Calculated properties

We ran rev-vdW-DF2 on GeTiO3 in R-3, rhombohedral and found that its unit-cell volume (hexagonal axes) is 426.3 Å³, its number of atoms in the cell is 30 and its volume per atom is 14.21 Å³. We ran HSEsol on Mg8Sn8Sb15N in C2, monoclinic and found that its cell volume (Z = 2) is 2030 Å³.